BaAg2CuV2O8 (P-1), neutral O vacancy, site 2i at 0.27 0.15 0.11, O-rich | r²SCAN | energy of formation 2.94 eV
CuAl2Si2O7F2 (Pnma), neutral O vacancy, site 8d at 0.24 0.65 0.47, O-rich | r²SCAN | energy of formation 5.75 eV
tetragonal CuCa₂N₂ (I4/mmm, No. 139), neutral N on the Cu site (NCu), 25-atom cell, from the pure elements | MACE-MPA-0 (machine-learned potential) | energy of formation -1.75 eV
monoclinic ZrHf₃S₄Se₄ (P2/m, No. 10), neutral Zr self-interstitial (Zrᵢ), 24-atom cell, from the pure elements | MACE-MPA-0 (machine-learned potential) (remark: doubtful: it includes the strain energy of another functional's geometry) | energy of formation -1.70 eV